Simulation summary

Within DFT (r2SCAN), the (001) surface of AgOF (P-1) is found to have a surface energy per unit area of 0.09 J/m2. Within DFT (r2SCAN), the (10-10) surface of hexagonal ZrP (P63/mmc) (ending in P (out of Zr2P) over 2 Zr (out of Zr2P) and 2 P) is found to have a surface energy per unit area of 1.37 J/m2. Within r2SCAN+SOC, the (10-10) facet of Sc4RuZnGa2 (R-3m) (t_film = 4.0 Å) (remark: doubtful: it includes the strain energy of another functional's geometry) is found to have a surface energy per unit area of 1.59 J/m2. The (001) facet of Li2Sc3Zr5N9 (Pm) was studied in DFT (r2SCAN), where its surface energy per unit area equals 1.34 J/m2. Within DFT (r2SCAN), the (10-17) facet of NiB4 (R-3m) (NSP calculation) is found to have a surface energy per unit area of 2.25 J/m2. The (010) facet of AgPTe (Pnma) was studied in DFT (r2SCAN), where its surface energy per unit area equals 0.17 J/m2. The (0001) facet of Al5C3N (P63mc) was studied in DFT (r2SCAN) (remark: may be polar), where its surface energy per unit area equals 1.33 J/m2. Within DFT (r2SCAN), the (010) facet of SrBiO2Br (Cmcm) (outermost layer Br, subsurface Sr) is found to have a surface energy per unit area of 0.32 J/m2. The (01-12) surface of Li2Fe2Os2O9 (P-3c1) was studied in DFT (r2SCAN), where its surface energy per unit area equals 1.26 J/m2. Within r2SCAN+rVV10, the (10-12) facet of CaZn2Sb2 (P-3m1) (outermost layer a half layer of Ca, subsurface Zn) is found to have a surface energy per unit area of 0.68 J/m2. The (001) facet of CaRuZn (Imma) (outermost layer a half layer of Zn, subsurface Ca) was studied in DFT (r2SCAN), where its surface energy per unit area equals 1.09 J/m2. The (110) facet of diopside-type CaMgGe2O6 (outermost layer O, subsurface Mg) was studied in DFT (r2SCAN), where its surface energy per unit area equals 0.93 J/m2. Within r2SCAN+rVV10, the (105) facet of Ca3SnTe4 (I4/mmm) is found to have a surface energy per unit area of 0.55 J/m2. The (100) facet of Au2InSn (Pmmn) (t_film = 8.5 Å) was studied in HSEsol (remark: doubtful: it includes the strain energy of another functional's geometry), where its surface energy per unit area equals 0.89 J/m2. The (001) facet of Ag2CdSiTe3S (Cm) was studied in r2SCAN+rVV10 (remark: may be polar), where its surface energy per unit area equals 0.73 J/m2. Within DFT (r2SCAN), the (101) facet of MgNiPd2 (P4/mmm) is found to have a surface energy per unit area of 1.62 J/m2.